DFT results

At the r2SCAN level, BaBiO3 (space group Pm-3m) shows a shortest Bi–O bond length of 2.18 Å and a shortest Ba–O bond length of 3.09 Å. At the HSE06 level, C18H4F10N2O (space group P1) shows a theoretical electronic band gap of 2.4 eV. At the r2SCAN level, Zn11SnTe8Se4 (space group P1) shows a r2SCAN electronic dielectric constant of 8.15. According to r2SCAN, ZrBiO$_4$ (space group No. 65) has a free-carrier plasma frequency of 2.34 eV, a square root of the mean-square Fermi velocity of 3.52 ×10⁵ m/s, a figure of merit ρ$_{0λ}$ of 32.3 ×10⁻¹⁶ Ω m², a minimum plasma energy ħω_p of 0.98 eV, a plasma frequency along the direction where it is highest of 2.81 eV and a resistivity × MFP along the best axis of 22.4 ×10⁻¹⁶ Ω m².